Within HSE06 + spin-orbit coupling, electrons in Ba2SrWO6 (R-3) is found to have a Seebeck coefficient at 900 K and a carrier concentration of 1e+18 cm⁻³ of -728 uV/K, a Seebeck coefficient at 900 K and a carrier concentration of 1e+19 cm⁻³ of -530 uV/K, a Seebeck coefficient at 900 K and a carrier concentration of 1e+20 cm⁻³ of -333 uV/K and a Seebeck coefficient at 900 K and a carrier concentration of 1e+21 cm⁻³ of -148 uV/K. A (112̄0) slab of gadolinium copper germanide (GdCuGe) (P6₃/mmc) (6.3 Å thick film) was studied in r²SCAN, where its workfunction equals 4.12 eV. Sc2Fe (I4/mmm) was studied in r²SCAN (remark: metallic, and in good metals electrons carry most of the heat), where its Pugh ratio (K/G) equals 1.60, its longitudinal acoustic velocity equals 5.45 km/s, its sound velocity vT (shear mode) equals 3.18 km/s, its average sound velocity equals 3.53 km/s, its θ_Debye equals 396 K and its minimum lattice thermal conductivity equals 0.94 W m-1 K-1. PtAl(100) covered by monoclinic MoO₂(010) was studied in r2SCAN+rVV10, where its interface separation energy equals 1.16 J/m^2, its shortest film–substrate distance equals 1.78 angstrom and its ΔΦ (film relative to the substrate) equals 1.47 eV.